DFT results

Hf$_2$ON$_2$ (space group P2$_1$/m, no. 11) was studied in r²SCAN, where its volume of the unit cell (10 atoms) equals 124.3 Å³. In$_2$B$_3$N$_3$Se$_3$ (space group P2, no. 3) was studied in HSE06, where its unit cell volume equals 1172 Å³ and its number of atoms in the cell equals 44. Within LAK, wurtzite MgS (space group P63mc) is found to have a conventional cell volume (4 atoms) of 90.63 Å³. Mg2TeS (space group I-42d) was studied in r2SCAN+rVV10, where its volume of the unit cell equals 438.4 Å³ and its number of formula units Z equals 4. Within r2SCAN+rVV10, Ba$_2$OTe (space group P4/nmm, no. 129) is found to have a cell volume V of 253.6 Å³ and a number of atoms in the cell of 8. ZrTaSi (space group I4/mmm, no. 139) was studied in HSE12, where its conventional cell volume (12 atoms) equals 216.2 Å³. Within r²SCAN, VMo$_5$Al$_2$ (space group P$\bar{4}$m2, no. 115) is found to have a unit cell volume of 119.0 Å³, a number of formula units Z of 1 and a volume per atom of 14.87 Å³. Within PBEsol, CdCu$_4$O$_5$ (space group Cm, no. 8) is found to have a conventional cell volume (Z = 2) of 236.3 Å³ and a volume per atom of 11.81 Å³. Within r2SCAN+rVV10, V$_3$Ta$_2$Al (space group P4/mmm, no. 123) is found to have a conventional cell volume of 90.75 Å³, a number of formula units Z of 1 and a volume per atom of 15.12 Å³. AsP$_3$Te$_6$ (space group Cm, no. 8) was studied in PET-MAD-S 1.6+D3(BJ) (machine-learned potential), where its unit cell volume (Z = 2) equals 549.0 Å³. Within SevenNet-0 (machine-learned potential), Mg5ZnS6 (space group C2/m) is found to have a cell volume (Z = 2) of 423.0 Å³. AcRuSi (space group P4/nmm, no. 129) was studied in r²SCAN, where its conventional cell volume equals 143.0 Å³ and its number of formula units Z equals 2. ThGa (space group Pnma, no. 62) was studied in rVV10+SOC, where its volume of the conventional unit cell (16 atoms) equals 419.7 Å³. Within MACE-MPA-0 (machine-learned potential), beta-osmium tetraphosphide (space group P$\bar{1}$, no. 2) is found to have a volume of the conventional unit cell (15 atoms) of 232.9 Å³ and a volume per atom of 15.53 Å³. Within PBEsol, Hf$_5$ZrZn$_2$O$_2$ (space group Amm2, no. 38) is found to have a unit cell volume of 319.5 Å³ and a number of formula units Z of 2. Within PBEsol, GeSn$_4$C (space group Cm, no. 8) is found to have a cell volume V of 304.7 Å³ and a number of formula units Z of 2. Within HSE06, NaSrScBr6 (space group P-31c) is found to have a volume of the unit cell of 589.9 Å³ and a number of atoms in the cell of 18. Within r2SCAN+rVV10, OsBi4Br2 (space group C2/m) is found to have a volume of the conventional unit cell (Z = 4) of 890.7 Å³. rock-salt tin(II) selenide (space group Fm$\bar{3}$m, no. 225) was studied in PBE, where its volume of the unit cell equals 221.5 Å³, its number of formula units Z equals 4 and its volume per atom equals 27.69 Å³. HfW$_2$N$_3$ (space group I4/mmm, no. 139) was studied in r2SCAN+SOC, where its unit-cell volume (12 atoms) equals 130.6 Å³ and its volume per atom equals 10.88 Å³. Within HSE06, TiWV$_2$C$_4$ (space group C2/m, no. 12) is found to have a conventional cell volume (16 atoms) of 149.7 Å³ and a volume per atom of 9.356 Å³. Within PBEsol, Ga$_3$AlPSb$_3$ (space group Cm, no. 8) is found to have a volume of the conventional unit cell of 421.5 Å³ and a number of atoms in the cell of 16. Within AM05, D03-ordered triiron aluminide is found to have a cell volume of 181.4 Å³ and a number of formula units Z of 4. Within r²SCAN, CdPb3Se2Te2 (space group R3m) is found to have a unit cell volume (hexagonal axes, Z = 3) of 728.0 Å³. Within SevenNet-0 (machine-learned potential), PdNiSi2 (space group Pmn21) (remark: doubtful: it relaxed to a cell whose proportions differ from the given one's by over 8%) is found to have a conventional cell volume of 108.3 Å³, a number of formula units Z of 2 and a volume per atom of 13.54 Å³. Within r2SCAN+rVV10, cobalt manganite (space group I4$_1$/a, no. 88) is found to have a cell volume (28 atoms) of 292.9 Å³. Ni2AgAl3 (space group P3m1) was studied in AM05, where its cell volume (6 atoms) equals 82.11 Å³. Within PBEsol, Zr3HfO8 (space group I-42m) is found to have a conventional cell volume (24 atoms) of 265.0 Å³. AgZn$_2$InSe$_4$ (space group I$\bar{4}$2m, no. 121) was studied in PET-MAD-S 1.6 (machine-learned potential), where its unit cell volume (16 atoms) equals 403.3 Å³. Within HSE06, FeAl$_2$B$_2$ (space group P4/mbm, no. 127) (remark: doubtful) is found to have a volume of the unit cell of 97.04 Å³ and a number of formula units Z of 2. W$_3$MoS$_8$ (space group P$\bar{6}$m2, no. 187) was studied in GFN1-xTB (tight binding) (remark: doubtful: it relaxed to a cell whose proportions differ from the given one's by over 8%), where its unit cell volume equals 205.7 Å³ and its number of formula units Z equals 1. Within r2SCAN-L, InAl2NSb2 (space group Cm) is found to have a unit cell volume (Z = 2) of 274.8 Å³.